When the Ge-S pair (GeAl–SN) in 2H-aluminum nitride is calculated with r²SCAN, the pair binding energy ((Ge(Al)-S(N)) (q = +2) from Ge(Al) (q = +1) + S(N) (q = +1), positive = bound) is -0.64 eV, the pair binding energy ((Ge(Al)-S(N)) (q = 0) from Ge(Al) (q = -1) + S(N) (q = +1), positive = bound) is 1.14 eV and the pair binding energy ((Ge(Al)-S(N)) (q = -1) from Ge(Al) (q = -1) + S(N) (q = 0), positive = bound) is 1.12 eV.

We ran r2SCAN+rVV10 with HSE06 band edges on C2/c BiVO4(010) on P21/m TiS3(001) and found that its band offset VBM(film) − VBM(substrate) is -1.85 eV.

We ran r²SCAN on La6CoIr2Pt (R3) and found that its electronic density of states at the Fermi level N(E_F) is 0.67 per eV per atom.

We ran r2SCAN+rVV10 on triclinic C9H10N6O9Zn (#2) and found that its V/N is 9.8 Å³ per atom.

As measured, unstrained SiO2 (cristobalite, P41212) has a refractive index of 1.48 (average index). As measured, unstrained SiO2 (α-quartz, P3121) has an exciton binding energy of 0.6 eV (single crystal, approximate, absorption edge minus first exciton peak). We ran HSE06+BSE on low cristobalite (silica) (+4.5% shear strain between [001] and [110]) and found that its binding energy of the first direct exciton is 1.358 eV and its RI at 589 nm (incl. excitons) is 1.567.

When trigonal Y9Al3N2 (#164) is calculated with r²SCAN, the electron count per formula unit in the interstitial region is 0.67.

We ran r²SCAN on cubic YAl4Sn (#216) and found that its ε_2 at 0.5 eV excluding the intraband (Drude) term is 112, its ε_2 at 0.75 eV excluding the intraband (Drude) term is 61, its ε_2 at 1 eV excluding the intraband (Drude) term is 64, its ε_2 at 1.25 eV excluding the intraband (Drude) term is 78, its ε_2 at 1.5 eV excluding the intraband (Drude) term is 58 and its ε_2 at 2 eV excluding the intraband (Drude) term is 25.

We ran r2SCAN with HSE06 band edges on crystalline Al on amorphous Al2O3 with 2 O/nm² between them (remark: a learned potential made the glass; doubtful) and found that its Schottky barrier height for holes is 5.102 eV.

When cubic SrHg4F12 (#204) is calculated with r²SCAN, the magnetic moment is 0.03 μB/atom.

We ran r²SCAN on NaCuPuS3 (Cmcm) and found that its electron effective mass for density of states calculations is 6.9 m₀, its CB effective density of states at 300 K is 4.5e+20 per cm³, its energy distance to the next-lowest conduction band with the same spin orientation is 0.00 eV, its absolute energy difference between the majority- and minority-spin conduction band edges is 1.31 eV, its effective mass of a hole (m*_h) is 2.6 m₀ and its hole DOS effective mass is 2.3 m₀.

We ran r²SCAN on a neutral Mg-site vacancy (VMg) in tetragonal MgHf3Pd4 (#123) (32-atom cell) and found that its mean density of states in a window of roughly ±0.4 eV centred on E_F is 0.710 states/eV per atom.

When K3NaRu2O8 (C2/c) is calculated with r²SCAN, the TDDFT absorption depth at 30.4 nm is 21.0 nm, the TDDFT absorption depth at 58.4 nm is 12.0 nm, the TD-DFT reflectivity R at λ = 30.4 nm is 0.87 % and the TD-DFT reflectivity R at λ = 58.4 nm is 3.54 %.

When holes in trigonal BaGeTeO6 (#149) is calculated with r2SCAN+SOC, the peak relaxation-time-normalized power factor at 300 K is 24 ×10¹⁰ W/(m K² s), the peak relaxation-time-normalized power factor at 600 K is 25 ×10¹⁰ W/(m K² s) and the peak relaxation-time-normalized power factor at 900 K is 24 ×10¹⁰ W/(m K² s).

We ran r2SCAN+rVV10 on C3H6S4 (P21/c) and found that its elastic modulus c44 is 5.8 GPa, its elastic modulus c55 is 6.8 GPa, its elastic modulus c66 is 5.5 GPa, its elastic modulus c15 is -0.2 GPa, its elastic modulus c25 is -1.2 GPa and its elastic modulus c35 is 2.4 GPa.

We ran r2SCAN+rVV10 on monoclinic Na3CeCl7 (#8) and found that its formation energy relative to the convex hull is 40 meV/atom, its cohesive energy (E_coh) is 3.71 eV/atom and its volumetric mass density is 2.71 g/cm^3.

We ran r²SCAN on tetragonal Ca2Pd2AgIn5 (#127) and found that its worst-axis ρ_0λ is 18.3 ×10⁻¹⁶ Ω m².